Compound & Symmetry & Method & Remark & Result \\
\hline
Zn$_{4}$AgHf & P4/mmm & GGA-PBEsol & - & unit cell volume (Z = 1) 92.22 Å³ \\
scandium arsenate & P2$_{1}$/c & r²SCAN & - & unit cell volume 125.1 Å³; number of formula units Z 2 \\
VBiF$_{6}$ & Fm$\bar{3}$m & r²SCAN & - & unit cell volume (Z = 4) 591.9 Å³; volume per atom 18.50 Å³ \\
tantalum nitride & P6$_{3}$/mmc & AM05 & - & unit cell volume (Z = 2) 42.32 Å³ \\
FeAlSb & F-43m & r2SCAN+rVV10 & - & unit cell volume 217.1 Å³; number of formula units Z 4 \\
La$_{2}$SrF$_{8}$ & C2/m & vdW-DF-cx & - & unit cell volume 332.3 Å³; number of formula units Z 2 \\
KEu(CO3)2 & C2/c & r²SCAN & - & unit cell volume 540.0 Å³; number of atoms in the cell 40; volume per atom 13.50 Å³ \\
Ca$_{3}$AlGa$_{2}$Si$_{2}$NbO$_{14}$ & C2 & GGA-PBEsol & - & unit cell volume (Z = 2) 554.8 Å³ \\
Ag2CuIn3Sn2 & Pm & GGA-PBEsol & - & unit cell volume 172.4 Å³; number of atoms in the cell 8 \\
VTaO$_{4}$ & P$\bar{4}$2$_{1}$m & PET-OMat-S (machine-learned potential) & - & unit cell volume 138.3 Å³; number of formula units Z 2 \\
YbCsSe$_{2}$ & P6$_{3}$/mmc & PET-OMat-S (machine-learned potential) & - & unit cell volume (8 atoms) 255.5 Å³ \\
CaCuCl4 & I4/mcm & HSE & - & unit cell volume 557.7 Å³; number of formula units Z 4 \\
orthorhombic ZnSnN2 & Pna21 & r²SCAN & - & unit cell volume (16 atoms) 215.5 Å³; volume per atom 13.47 Å³ \\
senarmontite (antimony trioxide) & - & r²SCAN & - & unit cell volume (Z = 16) 1442 Å³; volume per atom 18.03 Å³ \\
magnesium nitrate & Pa$\bar{3}$ & HSE & - & unit cell volume (Z = 4) 439.2 Å³ \\
VMgNaO$_{4}$ & Cmcm & GGA-PBE & - & unit cell volume 344.3 Å³; number of formula units Z 4 \\
AlGaAsSb & Pmm2 & PW91 & - & unit cell volume 106.8 Å³; number of formula units Z 1; volume per atom 26.69 Å³ \\
Ta$_{2}$SrBa$_{3}$O$_{9}$ & P6$_{3}$/m & r²SCAN & - & unit cell volume 495.6 Å³; number of formula units Z 2 \\
Hf$_{2}$SeSF$_{4}$ & P4/mmm & rev-vdW-DF2 & - & unit cell volume (Z = 2) 334.5 Å³ \\
Cs$_{3}$SbSe$_{3}$ & P2$_{1}$3 & r2SCAN+rVV10 & - & unit cell volume (28 atoms) 1172 Å³ \\
La3BiSe3 & Cc & r2SCAN+rVV10 & - & unit cell volume 798.8 Å³; number of atoms in the cell 28 \\
AgYTe$_{2}$ & P$\bar{4}$2$_{1}$m & GGA-PBEsol & - & unit cell volume (8 atoms) 224.0 Å³ \\
HoNiSb & F-43m & BEEF-vdW & - & unit cell volume 257.6 Å³; number of atoms in the cell 12 \\
W$_{2}$GaCuO$_{8}$ & C2/c & HSE & - & unit cell volume 523.7 Å³; number of formula units Z 4 \\
Sr6AsP3 & Cm & r²SCAN & doubtful: it relaxed to a cell whose proportions differ from the given one's by over 8% & unit cell volume 642.5 Å³; number of atoms in the cell 20; volume per atom 32.12 Å³ \\
Al$_{2}$Si$_{2}$SO$_{5}$ & Cm & Hartree-Fock & - & unit cell volume 234.6 Å³; number of formula units Z 2; volume per atom 11.73 Å³ \\
CsPSe3 & C2/c & r2SCAN+rVV10 & - & unit cell volume 1310 Å³; number of atoms in the cell 40 \\
Ru$_{4}$CoSi & P4/mmm & r²SCAN & - & unit cell volume (6 atoms) 77.34 Å³ \\
ZnCd$_{4}$SeTe$_{4}$ & Cm & r²SCAN & - & unit cell volume 648.6 Å³; number of atoms in the cell 20 \\
dimolybdenum nitride & R$\bar{3}$m & PET-OMAD-S (machine-learned potential) & - & unit cell volume (hexagonal axes) 104.7 Å³; number of formula units Z 3 \\
Cs2SrCdI6 & R3 & r2SCAN+rVV10 & - & unit cell volume (hexagonal axes, 30 atoms) 1479 Å³ \\
PtRhMo$_{2}$ & Cmmm & LAK & - & unit cell volume (8 atoms) 123.0 Å³; volume per atom 15.38 Å³ \\